calcium carbonate [Pnma] / PBEsol / unit cell volume: 247.0 Å³ / number of atoms in the cell: 20
La3AgN3 [P4/mmm] / BEEF-vdW / cell volume V: 132.8 Å³ / number of formula units Z: 1 / volume per atom: 18.97 Å³